{"compound": "YbPdSn2", "space_group": "Cmcm", "method": "r²SCAN", "magnetic moment [μB per formula unit]": 0.00}
{"compound": "Ti3Mn2", "space_group": "P4/mmm", "method": "r²SCAN", "magnetic moment [μB per formula unit]": 1.4}
{"compound": "Mg6Ge2Si", "space_group": "Immm", "method": "HSE06", "magnetic moment [μB per formula unit]": 0.00}
{"compound": "monazite-type BiAsO4", "method": "r²SCAN", "magnetic moment [μB per formula unit]": 0.00}